We ran r²SCAN on Y₂PtAg (P2₁/m, monoclinic) and found that its mean Bader charge (Y) is 1.68 e, its mean Bader charge (Pt) is -2.12 e and its mean Bader charge (Ag) is -1.25 e.
When Ag₈In₂Ga₃ (P2/m, monoclinic) is calculated with r²SCAN, the mean Bader charge (Ag) is -0.14 e, the mean Bader charge (In) is 0.27 e and the mean Bader charge (Ga) is 0.20 e.
We ran r²SCAN on ZrAuZnSn (Pmmm, orthorhombic) and found that its mean Bader charge (Zr) is 1.44 e, its mean Bader charge (Au) is -1.14 e, its mean Bader charge (Zn) is -0.03 e and its mean Bader charge (Sn) is -0.26 e.
When TiZnAl (P-6m2) is calculated with r²SCAN, the mean Bader charge (Ti) is 1.08 e, the mean Bader charge (Zn) is -1.53 e and the mean Bader charge (Al) is 0.45 e.